Computed values

YZnAsO [P4/nmm], point defect N_O, growth conditions giving the lowest defect formation energy by r²SCAN with HSE06 band edges -> formation energy with Fermi level at valence band top (charge -1) 1.18 eV
cubic ThN(100)/orthorhombic LaBO3(101) interface by r²SCAN+rVV10 -> shortest distance across 1.62 Å, interface dipole 1.07 eV
V2Ni9Pt [P4/mmm] by r²SCAN -> mean Bader charge (V) 1.16 e, mean Bader charge (Ni) -0.18 e, mean Bader charge (Pt) -0.68 e
wurtzite CdS [P63mc], interstitial H by r²SCAN+rVV10 with HSE06 band edges -> transition level above valence band (+1/-1) 1.96 eV, transition level below conduction band (+1/-1) 0.27 eV
gallium monoxide [Imm2], temp. 600 K by r²SCAN -> frequency below which heat is carried (50%) 76 cm-1, frequency below which heat is carried (90%) 173 cm-1
P6/mmm La10Si8O3(10-10) on P63/mmc Cr2AlC(0001) by r²SCAN+rVV10 -> work of separation 3.23 J/m², shortest distance across 2.27 Å, contact potential -1.77 eV
Na2In2B2P4O16(OH)2 [P2_1/c] by r²SCAN -> electron mass (at 5° from [10−1]) 0.54 m_e, electron mass (along b) 0.63 m_e, electron mass (at 26° from the normal to the bc plane) 0.64 m_e
Y2ZnTe [Cmcm] by r²SCAN+rVV10 -> elastic constant (C11) 89.5 GPa, elastic constant (C12) 45.1 GPa, elastic constant (C13) 62.6 GPa, elastic constant (C22) 99.0 GPa, elastic constant (C23) 40.2 GPa, elastic constant (C33) 101 GPa
Tc2P3 [C2/m], holes by r²SCAN+SOC (remark: The undoped crystal's own electrons and holes change the coefficient by 10 μV/K or more up to 10²¹ per cm³ at 300 K, up to 10²¹ at 600 K and up to 10²¹ at 900 K, and the second set's often at heavier doping and lower temperature too. Those values hang on the overlap, and on giving electrons and holes the same relaxation time. r2SCAN can close a real gap. HSE06 gives these bands no gap) -> Seebeck coefficient at 900 K (doping 1e+18 per cm³) 7 μV/K, Seebeck coefficient at 900 K (doping 1e+19 per cm³) 7 μV/K, Seebeck coefficient at 900 K (doping 1e+20 per cm³) 7 μV/K, Seebeck coefficient at 900 K (doping 1e+21 per cm³) 7 μV/K
As2Se2S [R-3m] by HSE06+SOC -> undoped conductivity over relaxation time (600 K) 0.0020 ×10¹⁸ per Ω m s, undoped conductivity over relaxation time (900 K) 0.062 ×10¹⁸ per Ω m s
Ca4YIn5 [P4/mmm] by r²SCAN -> volume 27.9 Å³ per atom
Ag2Mn2GeS6 [C2/m] by r²SCAN -> rms displacement along one axis at 298 K (Ag) 0.198 Å, rms displacement along one axis at 298 K (Mn) 0.106 Å, rms displacement along one axis at 298 K (Ge) 0.099 Å, rms displacement along one axis at 298 K (S) 0.099 Å